Calculated properties

LiCu3 (space group Pm-3m) (on the lattice of AuCu3) was studied in rev-vdW-DF2, where its Poisson's ratio (Hill average) equals 0.293, its longitudinal speed of sound in a polycrystal equals 3.775 km/s, its transverse speed of sound in a polycrystal equals 2.041 km/s and its elastic Debye temperature equals 286.8 K.